Calculated properties

[r2SCAN with hybrid band edges] amorphous Lu0.6Zr0.4O1.7/GaN gate stack (remark: a learned potential made the glass; this method failed a lab check: barrier for electrons): conduction-band offset ΔEc (barrier for electrons) = 1.428 eV
[r²SCAN] In3Se2 (Fdd2), neutral Se-on-In antisite (5-fold site), 30-atom cell: DOS near EF (about ±0.4 eV) = 0.222 states/eV per atom
[r²SCAN] PbO2 (lead dioxide) (C2/m, No. 12), 600 K: cubic-to-harmonic force ratio in percent at classical thermal displacements = 24, 4ph percentage of the scattering rate of heat-carrying modes = 15, off-diagonal contribution to lattice thermal conductivity in percent = 9
[r²SCAN] Mg3Ga9Al2 (Immm): imaginary part of the dielectric constant due to interband transitions at 0.5 eV = 151, imaginary part of the dielectric constant due to interband transitions at 0.75 eV = 103, imaginary part of the dielectric constant due to interband transitions at 1 eV = 59, imaginary part of the dielectric constant due to interband transitions at 1.25 eV = 49, imaginary part of the dielectric constant due to interband transitions at 1.5 eV = 50, imaginary part of the dielectric constant due to interband transitions at 2 eV = 37
[r²SCAN] Ba3HfSn2O9 (P-3m1, No. 164), 300 K: a-axis lattice thermal conductivity of a single 100 nm grain = 5.0 W m⁻¹ K⁻¹, κL along b in a single 100 nm grain = 5.0 W m⁻¹ K⁻¹, lattice thermal conductivity along the c axis within a single 100 nm grain = 4.7 W m⁻¹ K⁻¹
[r2SCAN+U] Tl6PuBr8 (P-31m, No. 162): fully spin-polarised energy range at the top of the valence band = 3.11 eV, opposite-spin conduction band edge above the CBM = 0.11 eV
[r²SCAN] La2RhIn (Pnma, No. 62): formation energy per atom = -0.74 eV atom⁻¹
[HSE06+D3] AlCl2Br (C2/m, No. 12): theoretical Eg = 5.97 eV